Simulation summary

Task: estimate the r²SCAN result for tungsten silicide (space group C2/c, monoclinic).
Answer: formation energy -0.3 eV/atom
As measured, WSi2 (tetragonal, I4/mmm) has a formation enthalpy of -91.5 kJ/mol.

Q: What does r²SCAN give for the W-Zn compound WZn$_{7}$ (space group Fm$\bar{3}$m, cubic)?
A: The formation energy is 0.1 eV/atom.

Q: What does r²SCAN give for the Mn-Co compound Mn$_{2}$Co (space group I4/mmm, tetragonal)?
A: The formation energy is -0.2 eV/atom.

Q: What does r²SCAN give for the Ti-Ta-Ir compound TiTa$_{5}$Ir$_{2}$ (space group P$\bar{4}$m2, tetragonal)?
A: The formation energy is -0.6 eV/atom.